First-principles data

| crystal | space group | system | method | remark | result | observed |
|---|---|---|---|---|---|---|
| Cu₃K₃Li₂O₁₂Ti₄ | C2/m, No. 12 | - | r2SCAN+U | without LO-TO splitting | highest zone-center phonon frequency 740 cm⁻¹ | - |
| Fe₁₂P₇Tb₂ | Pm, No. 6 | - | DFT (r2SCAN) | - | bulk modulus 124 GPa | - |
| Ni7Ir | Fm-3m | (110) surface, ending in half a plane of Ni over Ni3Ir | DFT (r2SCAN) | - | work function 4.59 eV | - |
| ordered In₀.₁₂₅Ga₀.₈₇₅As | F4̄3m, No. 216 | native As interstitial | r2SCAN with HSE06 band edges | - | transition level above valence band (+1/0) 0.75 eV; transition level below conduction band (+1/0) 0.30 eV; transition level above valence band (0/-1) 0.88 eV; transition level below conduction band (0/-1) 0.17 eV | - |
| HNNa₂O₃S | Pccn, No. 56 | - | DFT (r2SCAN) | - | field gradient Vzz (N) 7.79 ×10²¹ V/m²; field gradient's asymmetry (N) 0.98; quadrupole coupling size (N) 3.85 MHz; highest NQR line (N) 3.83 MHz; field gradient Vzz (H) 3.81 ×10²¹ V/m²; field gradient's asymmetry (H) 0.11 | - |
| ordered Sr₀.₅Ca₀.₅MnO₃ | I4̄2m, No. 121 | - | r2SCAN+U | - | energy above hull 44 meV/atom; density 5.20 g/cm³ | - |
| Ba₃CeSe₇ | Imm2, No. 44 | - | r2SCAN+rVV10 | - | nearest neighbours (Se–Se) 2.37 Å; nearest neighbours (Ce–Se) 2.90 Å; nearest neighbours (Ba–Se) 3.27 Å | - |
| Co₂Ge₂Sr | I4/mmm, No. 139 | at the lattice parameters of SrRu₂Ge₂ | PBEsol+DMFT | - | largest lasting moment of a d shell in the paramagnet 0.400 μB; largest instantaneous moment of a d shell 1.434 μB; mass enhancement of the quasiparticles 1.654 | - |
| Ge4STe3 | R-3m | - | PET-OMAD-S (machine-learned potential) | - | lowest optical phonon at the zone centre (negative if imaginary) -90.01 cm⁻¹ | - |
| B₂MoNb | Pmc2₁, No. 26 | - | DFT (r2SCAN) | - | plasma frequency 5.40 eV; rms Fermi velocity 5.24 ×10⁵ m/s; resistivity times mean free path 9.95 ×10⁻¹⁶ Ω m²; lowest plasma frequency 5.04 eV; highest plasma frequency 5.88 eV; resistivity times mean free path along best axis 8.99 ×10⁻¹⁶ Ω m² | - |
| In₅ZnZr₄ | P4/mmm, No. 123 | - | PET-OMAD-S (machine-learned potential) | - | volume 20.8 Å³ per atom | - |
| ScAg3Hg2 | C2/m | (001) surface | DFT (r2SCAN) | - | surface energy 0.73 J/m² | - |
| Ti6AuC4 | Cmcm | - | DFT (r2SCAN) | - | interband ε2 (0.5 eV) 55; interband ε2 (0.75 eV) 46; interband ε2 (1 eV) 38; interband ε2 (1.25 eV) 21; interband ε2 (1.5 eV) 16; interband ε2 (2 eV) 15 | - |
| NaTcO(PO4) | C2/c | - | DFT (r2SCAN) | - | electron density of states mass 8.2 m_e; effective density of conduction states at 300 K 5.9e+20 per cm³; distance to the next conduction band of its spin 0.00 eV; hole mass 1.0 m_e; hole density of states mass 7.5 m_e; effective density of valence states at 300 K 5.2e+20 per cm³ | - |
| YCo4Sn2Ge4 | I-42m | - | DFT (r2SCAN) | - | electrons per atom (filled shells, Y 4d) 2.2; band centre from the Fermi level (filled shells, Y 4d) -3.39 eV; electrons per atom (filled shells, Co 3d) 8.1; band centre from the Fermi level (filled shells, Co 3d) -2.10 eV; electrons per atom (filled shells, Sn 5s) 1.4; band centre from the Fermi level (filled shells, Sn 5s) -8.17 eV | - |
| S₃Se₃TiZr₂ | P3m1, No. 156 | - | r2SCAN+rVV10 | - | calculated smallest direct gap 0.508 eV | - |
| ordered Zr₀.₅Ti₀.₅IrSb | P4̄m2, No. 115 | temperature: 300 | Boltzmann equation in r2SCAN | - | mean lattice thermal conductivity in r2SCAN at 300 K 15.7 W/(m K); lattice thermal conductivity in its worst direction at 300 K by the Boltzmann equation in r2SCAN 14.05 W/(m K); ratio of the best direction's lattice thermal conductivity to the worst's at 300 K by the Boltzmann equation in r2SCAN 1.17; mean width of the phonons, as a share of their frequency, at 300 K by the Boltzmann equation in r2SCAN 0.40 %; share of the lattice thermal conductivity that is tunnelling between modes at 300 K by the Boltzmann equation in r2SCAN 0.00 % | - |
| ordered VSeBr₀.₂₅Cl₀.₇₅ | Cm, No. 8 | - | rVV10 | - | net magnetic moment 0.67 μB per atom | - |
| hexagonal tantalum disilicide | - | - | DFT (r2SCAN) | - | plasma energy 3.7 eV; root mean square Fermi speed 0.50 ×10⁶ m/s; states of both spins at Fermi level 0.30 per eV per atom; electron phonon coupling lambda 0.38; transport electron phonon coupling 0.36; phonon energy below which half of the transport coupling lies 20 meV | plasma energy = 2.7 eV (optical) |
| Ag₅Au₅Pt₂ | Pmmm, No. 47 | uniaxial [010] strain of -2% | EAM (force field) | - | volume 16.3 Å³ per atom | - |
| phosphorus pentasulfide | Fdd2, No. 43 | - | r2SCAN+rVV10 | - | shear modulus 12 GPa; Young's modulus 30 GPa | - |
| F₄HORbTe | C2/c, No. 15 | - | r2SCAN + SOC | - | r2SCAN gap with the coupling 5.59 eV | - |
| CaCrNpO6 | C2/c | - | r2SCAN shifted to the HSE06 gap | - | calculated onset above band gap 0.24 eV; onset of direct absorption at 10 per μm 3.67 eV; direct absorption at 589 nm 0.00 per μm; efficiency of an ideal solar cell 0.5 μm thick by direct absorption 8.0 % | - |
| CuFeSi₂Y | I4̄m2, No. 119 | - | DFT (r2SCAN) | - | electrons per atom (filled shells, Si 3p) 3.2; band centre from the Fermi level (filled shells, Si 3p) -3.58 eV | - |